Simulation summary

HSE06 run on rhombohedral Rb3CeTb3Se8 (R-3m) (remark: 4f levels left out) finished: calculated minimum direct band gap = 2.02 eV
r2SCAN run on orthorhombic La4Au3In (Pmm2) finished: average QTAIM charge of La = 1.43 e, average QTAIM charge of Au = -1.54 e, average QTAIM charge of In = -1.10 e
r2SCAN run on rhombohedral LuAu3Al7 (R-3c) (remark: metallic, and in good metals electrons carry most of the heat) finished: Pugh ratio (K/G) = 1.73, longitudinal wave speed c_L = 5.00 km/s, v_t = 2.86 km/s, v_m = 3.17 km/s, Debye temperature (Θ_D) = 363 K, lower limit of lattice thermal conductivity = 0.88 W/(m·K)
r2SCAN run on orthorhombic LaRh3SnB (Cmcm) finished: avg. Bader vol. (La) = 22.2 Å^3, avg. Bader vol. (Rh) = 20.5 Å^3, avg. Bader vol. (Sn) = 20.3 Å^3, avg. Bader vol. (B) = 7.2 Å^3
r2SCAN run on tetragonal Zr2Co2Ag (P4/mbm) finished: maximum sphere-projected spin moment = 1.31 μ_B, mean spin splitting ⟨ΔE_s⟩ of the filled bands (topmost 1 eV) = 0.064 eV, average spin splitting in the lowest 1 eV of unoccupied states = 0.067 eV, maximum spin polarisation of the current = 37 %, energy change from the most favourable altermagnetic order to the most favourable competing order = 17 meV per magnetic atom
r2SCAN run on monoclinic Co5Pd (C2/m) (remark: metallic, and in good metals electrons carry most of the heat) finished: Pugh ratio (K/G) = 2.25, longitudinal wave speed c_L = 5.75 km/s, v_t = 3.04 km/s, v_m = 3.40 km/s, Debye temperature (Θ_D) = 446 K, lower limit of lattice thermal conductivity = 1.3 W/(m·K)
a learned potential run on amorphous As24Ge12Se64 finished: density = 4.110 g/cm^3, number density (ρ_N) = 32.05 atoms/nm³, mean coordination number ⟨r⟩ = 2.487
r2SCAN run on Al2O3, P migration by the interstitial mechanism, corundum, charge +5 (remark: r2SCAN's barrier changed by +0.91 eV from the smaller supercell to the larger, so it may not be converged in the cell's size; this method missed its lab check) finished: 3D migration barrier = 3.81 eV